DFT results

## Ga3O6Pb in #148
DFT-r2SCAN results
magnetic moment per formula unit: 0.00 μB

## FeO6Pb2Sb in #225
DFT-r2SCAN results
remark: not the ground state
magnetic moment per formula unit: 5.0 μB

## O7Ru2Ti in #62
r²SCAN+rVV10 results
magnetic moment per formula unit: 0.00 μB

## LiPd2Ta in #12
DFT-r2SCAN results
magnetic moment per formula unit: 0.00 μB

## O7PVZr in #198
DFT-r2SCAN results
magnetic moment per formula unit: 0.00 μB

## CdRbSb2Zn in #67
r²SCAN+rVV10 results
magnetic moment per formula unit: 0.00 μB

## kyanite (Al2O5Si)
DFT-HSE06 results
magnetic moment per formula unit: 0.00 μB

## F6KRb2Yb in #14
DFT-r2SCAN results
magnetic moment per formula unit: 1.0 μB

## Al8Hg6PbTe20 in #1
r²SCAN+rVV10 results
magnetic moment per formula unit: 0.00 μB

## Dy6OsO12 in R-3
r²SCAN+rVV10 results
remark: 4f moments left out; the magnetic order is undecided
magnetic moment per formula unit: 2.00 μB

## Bi2C3TaZr3 in #156
DFT-r2SCAN results
magnetic moment per formula unit: 0.00 μB

## BaO6Ru2Sr in #44
LAK results
remark: another spin order may be lower
magnetic moment per formula unit: 4.0 μB

## C4Nb6Sn3 in #162
r²SCAN+rVV10 results
magnetic moment per formula unit: 0.00 μB

## Hg2In4Bi in P-1
DFT-r2SCAN results
magnetic moment per formula unit: 0.00 μB

## Cl6CoCs2Rb in #225
r²SCAN+rVV10 results
magnetic moment per formula unit: 0.00 μB

## GeMn8Nb4Sn3 in #221
DFT-r2SCAN results
magnetic moment per formula unit: 21.84 μB

## BiAu4Sb4P7F48 in P1
HSE06+D3 results
magnetic moment per formula unit: 0.00 μB

## In8Mg8OS3Se16 in #164
HSE06+D3 results
magnetic moment per formula unit: 0.00 μB

## HgTe4Y2 in #227
r²SCAN+rVV10 results
magnetic moment per formula unit: 0.00 μB

## niobium ditelluride (NbTe2) in #194
r²SCAN+rVV10 results
remark: the magnetic order is undecided
magnetic moment per formula unit: 0.9 μB

## Fe2RuIn3 in P4/mmm
DFT-PBEsol results
remark: another spin order may be lower
magnetic moment per formula unit: 3.89 μB

## Fe3MoTa4 in #47
DFT-r2SCAN results
magnetic moment per formula unit: 0.00 μB

## CrHfN3Nb in #107
DFT-PBE results
remark: another spin order may be lower
magnetic moment per formula unit: 2.21 μB

## Mn7Ni2Sb8 in #8
DFT-r2SCAN results
magnetic moment per formula unit: 25.98 μB

## HfZnGe in I4/mmm
DFT-r2SCAN results
magnetic moment per formula unit: 0.00 μB

## I6K2Mn in #14
r²SCAN+rVV10 results
magnetic moment per formula unit: 3.00 μB

## GaSbTi in #129
DFT-r2SCAN results
remark: the magnetic order is undecided
magnetic moment per formula unit: 0.5 μB

## Ba2BrInS3 in #40
r²SCAN+rVV10 results
magnetic moment per formula unit: 0.00 μB

## AuK3Te in #62
DFT-r2SCAN results
magnetic moment per formula unit: 0.00 μB

## Li4Mn3O6 in #1
PBE+U results
magnetic moment per formula unit: 0.00 μB

## Heusler GeLiPd2
DFT-PBE results
magnetic moment per formula unit: 0.00 μB

## Fe4Ni3PtSi16 in #123
DFT-PBEsol results
magnetic moment per formula unit: 0.00 μB